DFT results

1. GaYBa2S5 (space group P-1): r2SCAN+rVV10 C44 25.3 GPa, C55 23.7 GPa, C66 30.6 GPa, C14 1.8 GPa, C15 -2.3 GPa, C16 -7.9 GPa
2. BAl3N2As2 (space group P3m1): HSE06 minimum optical phonon frequency ω_min at the Γ point (imaginary modes negative) -329.3 cm⁻¹
3. Co3NiGe6Te6 (space group R-3): r2SCAN (remark: the magnetic order is undecided) net magnetization 0.1 μB/atom
4. Ra3Pb6Te2Se7 (space group P-31m): r2SCAN+rVV10 V/N 33 Å3/atom
5. 8H perovskite Ru3Ba4NaO12: r2SCAN energy above hull (E_hull) 0.0 meV atom⁻¹, cohesive energy 5.25 eV atom⁻¹, volumetric mass density 6.31 g/cm³
6. glassy W50Mo31Si19: r2SCAN (remark: a learned potential made the glass) specific mass 13.6 g/cm³
7. BiCaBaBr (space group R-3m): r2SCAN+rVV10 formation enthalpy -1.7 eV atom⁻¹
8. SnZn2SiN4 (space group Pmn21), hydrogen at an interstitial site: r2SCAN with HSE06 band edges (0/+) donor level above the valence band 2.52 eV, (0/+) donor level below the conduction band 0.03 eV
9. Ir5CoV4 (space group P4/mmm): r2SCAN real part of the relative permittivity at 633 nm 4.0, ε2 at 633 nm 34
10. Fe2(SeO4)3 (space group P21/c), (10-1) surface, ending in 3 O over O, Se and O: r2SCAN+U local moment on the iron atoms nearest the surface 3.88 μ_B
11. CdK3B5O10 (space group P21/c): r2SCAN+rVV10 (remark: it relaxed far from the starting structure) formation enthalpy -2.4 eV atom⁻¹
12. AlGeF5 (space group Immm): r2SCAN mean Al Bader volume 3.0 Å³, mean Ge Bader volume 14.5 Å³, mean F Bader volume 15.1 Å³
13. Cu3Cs3As2 (space group R-3m): r2SCAN+rVV10 shifted to the HSE06 gap computed blueshift of the absorption onset from the bandgap 0.06 eV, energy at which direct absorption first reaches 10 per micrometre 2.55 eV, α_dir(589 nm) 1.4 per μm, ideal PCE at 0.5 μm absorber thickness (direct transitions only) 19.8 %
14. In2Zn2Mg2Sr (space group R-3m): PBEsol K0 44 GPa
15. Ga2MgCa (space group P4/mmm): r2SCAN imaginary part of the interband dielectric function at 3 eV 12, imaginary part of the interband dielectric function at 5 eV 4.9
16. Zn2NF (space group Pna21): r2SCAN conduction-band Fröhlich electron–phonon coupling constant 2.00, binding energy of the electron polaron 75 meV, electron effective mass including polaronic renormalisation 0.54 mₑ, Fröhlich electron-phonon coupling parameter for holes 8.17, effective longitudinal optical phonon frequency 36 meV
17. Ag2Ni2F7 (space group Fd-3m): r2SCAN+U logarithmic volume derivative of the magnetic moment 0.01, bulk modulus 104 GPa
18. InZrHfC (space group P-3m1): r2SCAN reflectance (λ = 450 nm) 47 %, reflectance (λ = 550 nm) 50 %, reflectance (λ = 633 nm) 49 %, reflectance (λ = 650 nm) 50 %
19. GdOs2B2 (space group Fddd): r2SCAN shear modulus G 63.5 GPa, Young's modulus E 173 GPa, ν 0.36, volumetric mass density 12.6 g/cm³, bulk modulus 207 GPa, universal elastic anisotropy index 1.0
20. AuCs3Cl2 (space group I4/mmm): PBEsol+D3 (remark: without LO-TO splitting) highest Γ-point phonon frequency 129 cm⁻¹
21. Cu2TiAl (space group Fm-3m): r2SCAN dimensionless electron–phonon coupling (EPC) strength λ 0.28, percentage of the electron-phonon coupling constant λ from the three lowest branches 52 %, superconducting Tc 0.00 K, anisotropic Tc 0.00 K, Sommerfeld constant γ including the electron-phonon factor (1 + λ) 4.9 mJ/(K² mol of formula units), Fermi-level density of states g(EF) summed over spin 0.40 per eV per atom
22. rhombohedral erbium oxide fluoride, 600 K: r2SCAN κL along a 3.7 W/m-K, b-direction phonon thermal conductivity kph 3.7 W/m-K, lattice thermal conductivity along [001] 2.6 W/m-K
23. InNaRbCl3 (space group P21/m): r2SCAN+rVV10 shifted to the HSE06 gap principal index of refraction at λ = 589 nm with vibration direction 30° from c 1.75, index of refraction at 33° to the a-axis for a wavelength of 589 nm 1.79, real part of the refractive index for E ∥ b at 589 nm 1.80
24. W7Mo (space group R-3m): r2SCAN shear modulus G 155 GPa, Young's modulus E 400 GPa, ν 0.29, volumetric mass density 18.1 g/cm³, bulk modulus 314 GPa, universal elastic anisotropy index 0.05
25. rock-salt lanthanum monosulphide (space group Fm-3m): r2SCAN root-mean-square Fermi velocity 0.74 ×10⁶ m/s, logarithmic average phonon frequency ω_log 14 meV, λ-weighted rms phonon frequency √⟨ω²⟩ 18 meV, λ⟨(ħω)²⟩ 130 meV², phonon energy at 50% of the integrated e-ph coupling strength λ 12 meV, ħω_max 32 meV
26. Y2ScAlO6 (space group R-3): PBE0 computed Eg (direct) 6.939 eV
27. V2GeN (space group P63/mmc): r2SCAN (remark: The state that began with all its spins parallel has moments of quite other sizes, and lies 45 meV per spin above this order in r2SCAN, which is far less than in the model. So its spins don't follow the model, and none of these values can be relied on) average spin moment per V atom including induced moments 1.16 μ_B
28. NiRhFe (space group I4mm): LDA (VWN) electronic DOS in a window of about ±0.2 eV centered on the Fermi energy 1.438 states/eV per atom, average band velocity magnitude at EF 2.851 10⁵ m/s, spin polarisation of the electronic states near the Fermi level 14.27 %, maximum local spin moment 2.339 μ_B
29. Na2S5 (disodium pentasulfide) (space group Pnma): r2SCAN Pugh's ductility index (B/G) 1.84, longitudinal elastic wave velocity (vl) 4.02 km/s, transverse wave speed cT 2.25 km/s, Debye velocity 2.51 km/s, Debye characteristic temperature 262 K, minimal lattice thermal conductivity (k_min) 0.58 W/m-K
30. Y3Rh2Ga (space group P4/mmm): r2SCAN optical absorption per unit volume of a small spherical particle in water between 400 and 700 nm 20 μm²/μm³, optical absorption per unit volume of a small spherical particle in water between 700 and 1350 nm 5.8 μm²/μm³
31. Bi2CaS4 (space group Pnma): HSE06 computed electronic band gap 2.1 eV
32. GaLiI3 (space group P21/m): r2SCAN+rVV10 RMS atomic displacement (I, a axis, 298 K) 0.149 Å, √⟨u_b²⟩ of I at 298 K 0.159 Å, √⟨u_c²⟩ of I at 298 K 0.166 Å